Calculations on HfNi3 (P6_3/mmc) with PBEsol yield a cell volume (16 atoms) of 199.0 Å³ and a volume per atom of 12.44 Å³.

Calculations on RbYCdN2 (P222) with PBEsol yield a cell volume (10 atoms) of 239.0 Å³.

With r²SCAN+D3(BJ), we obtain for Ra2AuInO4 (P4/mmm) a cell volume of 150.9 Å³ and a number of atoms in the cell of 8.

With r2SCAN, we obtain for hcp elemental lithium (P6_3/mmc) a cell volume of 40.71 Å³, a number of atoms in the cell of 2 and a volume per atom of 20.36 Å³.

Calculations on Na5Ge2 (R-3m) with r2SCAN yield a cell volume (hexagonal axes) of 487.9 Å³ and a number of formula units Z of 3.

Calculations on stannite copper cadmium tin selenide with HSE06+D3 yield a cell volume of 378.6 Å³ and a number of atoms in the cell of 16.

Calculations on CuBe3S4 (I-42m) with r²SCAN+rVV10 yield a cell volume (Z = 2) of 240.8 Å³.

Calculations on hexagonal iron monostannide with r2SCAN yield a cell volume of 110.2 Å³ and a number of formula units Z of 3.

Calculations on Ge4Se (Immm) with r2SCAN yield a cell volume of 1004 Å³ and a number of formula units Z of 8.

Calculations on AgHgTeCl (P4/nmm) with r²SCAN+rVV10 yield a cell volume of 243.6 Å³, a number of formula units Z of 2 and a volume per atom of 30.45 Å³.

With r²SCAN+U, we obtain for PbLaCoSbO6 (Pc) a cell volume (Z = 2) of 259.8 Å³.

With PBE0, we obtain for Mg2LiAlSe4 (I-42m) a cell volume of 395.8 Å³, a number of atoms in the cell of 16 and a volume per atom of 24.74 Å³.

With r2SCAN, we obtain for Zr2CSi (Pmc2_1) a cell volume (8 atoms) of 117.3 Å³ and a volume per atom of 14.67 Å³.

With HSE06+D3, we obtain for LiMg2InTe4 (I-4) a cell volume (16 atoms) of 504.3 Å³.

Calculations on HgZn3S4 (P3m1) with PET-OMat-S (machine-learned potential) yield a cell volume of 174.1 Å³ and a number of formula units Z of 1.

Calculations on Ba2Pt2SiI2 (I4/mmm) with r²SCAN+rVV10 yield a cell volume of 432.0 Å³ and a number of atoms in the cell of 14.